First-principles data

We ran GGA-PBEsol on MgCr2O4 (Cmcm) and found that its modulus of elasticity in shear (isotropic) is 103 GPa, its polycrystalline elastic modulus E is 263 GPa, its isotropic Poisson's ratio is 0.281, its C11 is 351 GPa, its C12 is 125 GPa and its C13 is 80.0 GPa. Experimentally, CMo (hexagonal) has a Poisson's ratio of 0.204. We ran SCAN on γ'-CMo and found that its modulus of elasticity in shear (isotropic) is 140 GPa, its polycrystalline elastic modulus E is 371 GPa, its isotropic Poisson's ratio is 0.326, its C11 is 543 GPa, its C12 is 166 GPa and its C13 is 325 GPa. In experiments on ClCs (Pm-3m), the shear modulus is 10 GPa, the Young's modulus is 25 GPa, the Poisson's ratio is 0.27 (cubic, 293 K, polycrystal average from single-crystal data) and the C44 is 8.07 GPa (cubic, single crystal, 298 K). When α-ClCs is calculated with r²SCAN, the modulus of elasticity in shear (isotropic) is 10.9 GPa, the polycrystalline elastic modulus E is 27.3 GPa, the isotropic Poisson's ratio is 0.253, the C44 is 9.2 GPa and the C66 is 9.2 GPa. We ran PBE0 on blythite (Mn₅O₁₂Si₃) and found that its modulus of elasticity in shear (isotropic) is 60.6 GPa, its polycrystalline elastic modulus E is 160 GPa and its isotropic Poisson's ratio is 0.322.